First-principles data

crystal; space group; functional; remark; result
KCeNpS4; Imma; r²SCAN+rVV10; -; "unit-cell volume 854.3 Å³; number of atoms in the cell 28; volume per atom 30.51 Å³"
MgHfCuIn; Imm2, No. 44; r²SCAN; -; "unit-cell volume 149.5 Å³; number of atoms in the cell 8; volume per atom 18.68 Å³"
Co4Ta2Si3Ge; Amm2, No. 38; r²SCAN; -; "unit-cell volume 254.5 Å³; number of formula units Z 2; volume per atom 12.73 Å³"
β-gallium mononitride; -; HSE; -; "unit-cell volume 90.96 Å³; number of formula units Z 4; volume per atom 11.37 Å³"
Ti2MnRh2CuAl2; P-4m2; r²SCAN; -; unit-cell volume (Z = 1) 107.8 Å³
CdIn2GeO6; P-6m2; GGA-PBEsol; -; "unit-cell volume 130.9 Å³; number of formula units Z 1; volume per atom 13.09 Å³"
NaLa2RbTe4; P2/m, No. 10; r²SCAN; -; "unit-cell volume 310.0 Å³; number of atoms in the cell 8; volume per atom 38.75 Å³"
Li6Cd5SnSb4; I-4, No. 82; r²SCAN; -; unit-cell volume (Z = 2) 753.9 Å³
titanium(II) selenide; P-6m2, No. 187; r²SCAN; -; "unit-cell volume (2 atoms) 34.20 Å³; volume per atom 17.10 Å³"
rubidium iron molybdate; P-3m1, No. 164; optB86b-vdW; -; "unit-cell volume 208.1 Å³; number of formula units Z 1"
TiB2O5; Amm2, No. 38; r²SCANh; -; unit-cell volume (Z = 2) 168.2 Å³
SiGe; C2/c, No. 15; PET-OMAD-S (machine-learned potential); -; "unit-cell volume 339.8 Å³; number of formula units Z 8"
lanthanum yttriate; C2/m, No. 12; GGA-PBEsol; -; "unit-cell volume (Z = 4) 294.0 Å³; volume per atom 14.70 Å³"
AlB3N4; P-4m2; GFN1-xTB (tight binding); -; unit-cell volume (Z = 1) 57.43 Å³
lanthanum vanadium trioxide; Imma, No. 74; PET-OMat-S (machine-learned potential); -; "unit-cell volume 251.5 Å³; number of formula units Z 4"
C2BiO3; C2/m, No. 12; DFT-LDA; doubtful: it relaxed to a cell whose proportions differ from the given one's by over 8%; unit-cell volume (24 atoms) 316.5 Å³